DFT results

| Crystal | Symmetry | System | Method | Walk-off of the best phase-matched direction at 10600 nm [degrees] | Birefringence at 10600 nm | Shortest phase-matched harmonic [nm] |
|---|---|---|---|---|---|---|
| ordered Mg0.5Hg0.5Te | I-42d, #122 | wavelength: 10600 | crystal optics for second-harmonic generation (r²SCAN+rVV10's bands, shifted to HSE06's gap) | 0.4 | 0.026 | 2092 |